* tetragonal Cs1 Pt4 Zn2 in P4/mmm, No. 123: PBE unit cell volume (7 atoms) 149.3 Å³
* monoclinic Cr1 Ir2 Mo1 in P2/m, No. 10: PET-OMat-S (machine-learned potential) volume of the conventional unit cell 112.7 Å³, number of atoms in the cell 8
* cubic platinum in Fm-3m, No. 225: MS2 unit cell volume 59.53 Å³, number of atoms in the cell 4
* cubic In1 Sb1 Sn1 in F-43m, No. 216: r²SCAN+rVV10+SOC volume of the conventional unit cell (Z = 4) 379.3 Å³, volume per atom 31.61 Å³
* orthorhombic Rb2 Se2 Te1 in Imm2, No. 44: r²SCAN+rVV10 unit cell volume (10 atoms) 331.5 Å³
* hexagonal iron(II) sulfide in P6₃/mmc, No. 194: revTPSS unit-cell volume (4 atoms) 47.99 Å³
* Ti2MoWGe4Si4 in C222: vdW-DF3-opt2 volume of the unit cell 350.0 Å³, number of formula units Z 2
* monoclinic C4 Mo1 Ti2 W1 in C2/m, No. 12: HSE06 unit-cell volume 159.9 Å³, number of formula units Z 2
* monoclinic Co6 Mn1 in C2/m, No. 12: PBEsol (remark: doubtful) conventional cell volume (14 atoms) 144.0 Å³
* rhombohedral Cs1 P1 Sn1 in R3m, No. 160: PBEsol unit-cell volume (hexagonal axes) 290.0 Å³, number of formula units Z 3, volume per atom 32.23 Å³
* rhombohedral Li2 O9 Ta2 Te1 in R3c, No. 161: r²SCAN cell volume V (hexagonal axes, 84 atoms) 871.9 Å³
* Np2Tc3Ge4 in P21/c: r²SCAN volume of the conventional unit cell 322.2 Å³, number of atoms in the cell 18, volume per atom 17.90 Å³
* tetragonal Nb3 O10 Sr4 in I4/mmm, No. 139: r²SCAN+rVV10 volume of the conventional unit cell (34 atoms) 463.8 Å³
* trigonal Ag2 Ge2 La1 Sr1 in P-3m1, No. 164: HSE06 volume of the conventional unit cell (Z = 1) 149.4 Å³, volume per atom 24.90 Å³
* orthorhombic In1 N5 Sc3 Y1 in Imm2, No. 44: PBEsol unit cell volume 241.6 Å³, number of atoms in the cell 20
* orthorhombic Ni5 Ta3 in Cmmm, No. 65: PET-OMat-S (machine-learned potential) unit cell volume (16 atoms) 215.0 Å³
* orthorhombic N3 Ti1 W1 in Cmcm, No. 63: r²SCAN volume of the conventional unit cell 885.6 Å³, number of formula units Z 16, volume per atom 11.07 Å³
* CoSiGe in F-43m: LDA volume of the unit cell (Z = 4) 157.6 Å³, volume per atom 13.13 Å³
* tetragonal Si4 V1 W1 in P4/mmm, No. 123: PBEsol unit cell volume 78.08 Å³, number of atoms in the cell 6
* cubic Nb7 W1 in Im-3m, No. 229: PBEsol conventional cell volume (16 atoms) 275.2 Å³
* Li3Au in Fm-3m: LDA cell volume 224.5 Å³, number of formula units Z 4
* calcite-type manganese carbonate: PBEsol (remark: not the ground state) cell volume (hexagonal axes, Z = 6) 303.3 Å³
* tetragonal magnesium selenide in I4/m, No. 87: r²SCAN+rVV10 unit cell volume 2029 Å³, number of atoms in the cell 96, volume per atom 21.14 Å³
* MnPdO4 in P2/m: r²SCAN conventional cell volume (6 atoms) 58.86 Å³
* Cs2MoNaF6 in Fm-3m: PBE cell volume 728.8 Å³, number of formula units Z 4
* orthorhombic stibine in Ama2, No. 40: sX-LDA (remark: doubtful: it relaxed to a cell whose proportions differ from the given one's by over 8%) volume of the unit cell (Z = 4) 253.9 Å³
* MgZnSe2 in P-4m2: r²SCAN conventional cell volume (4 atoms) 97.92 Å³
* ScZnSn in Pnma: r²SCAN cell volume (Z = 4) 241.8 Å³
* orthorhombic Pd2 S1 in Imma, No. 74: r²SCAN+rVV10 cell volume (Z = 8) 395.0 Å³
* orthorhombic osmium diboride in Pmmn, No. 59: HSEsol unit cell volume 53.56 Å³, number of formula units Z 2, volume per atom 8.927 Å³
* BaSiF6 in Fm-3m: r²SCAN+D4+SOC unit cell volume 625.0 Å³, number of formula units Z 4
* rhombohedral N5 Nb1 Ti4 in R-3m, No. 166: PBEsol conventional cell volume (hexagonal axes) 286.4 Å³, number of formula units Z 3, volume per atom 9.546 Å³